Calculated properties

r2SCAN gives SrPt2O4 (space group I41/a) a unit cell volume (Z = 4) of 374.1 Å³.
r²SCAN+D4 gives Li2PbGeS4 (space group I-42m) a unit cell volume of 330.4 Å³ and a number of formula units Z of 2.